DFT results

InCrHf2 (Cmmm) by vdW-DF-C09 -> density of states within about 0.4 eV of the Fermi energy 0.717 states/eV per atom
RuAgO4 (I41/a) by r²SCAN -> vibrational free energy at 50 K 58 meV per atom, vibrational free energy at 100 K 55 meV per atom, vibrational free energy at 200 K 39 meV per atom, vibrational free energy at 298 K 15 meV per atom, vibrational free energy at 600 K -95 meV per atom, vibrational free energy at 1000 K -298 meV per atom
CdTiK2Si2 (P-4m2) by r²SCANh -> theoretical E_g (direct) 1.32 eV, density ρ 3.09 g/cm3, energy relative to the most stable decomposition products 200 meV per atom
Np3MnLi3Se8 (R-3m) by r²SCAN -> N(E_F) with SOC 0.46 per eV per atom
Mg2PSe (Cm) by r²SCAN -> E_f -1.0 eV/atom
SrCuAuGe2 (I-4m2) by r²SCAN -> theoretical band gap including spin-orbit coupling 0.00 eV
Mo2LaGe2C (P4/mmm) by r²SCAN -> V_zz at the C nucleus 2.66 ×10²¹ V/m², asymmetry parameter of the electric field gradient at C 0.00
lanthanum dicyanamide (LaC6N9) (Cmcm) by r²SCAN -> one-dimensional rms displacement of La atoms at 298 K 0.105 angstrom, one-dimensional rms displacement of C atoms at 298 K 0.139 angstrom, one-dimensional rms displacement of N atoms at 298 K 0.162 angstrom
GaV6Sb (Pm-3) by r²SCAN -> 5s orbital population per Sb atom (occupied states) 1.4, centroid of the occupied Sb 5s PDOS (E_F = 0) -10.99 eV, 5p orbital population per Sb atom (occupied states) 3.7, centroid of the occupied Sb 5p PDOS (E_F = 0) -4.48 eV
K4EuP2S8 (Ibam) by r²SCAN+rVV10 -> magnetization 0.21 T
GaTi2Ge3 (C222) by r²SCAN -> incompressibility 119 GPa
monoclinic ZrO2 (P21/c), Ga on Zr's site next to Ta on Zr's site by HSE -> spin magnetic moment in the +1 charge state 1 μB, spin magnetic moment in the 0 charge state 0 μB, spin magnetic moment in the -1 charge state 1 μB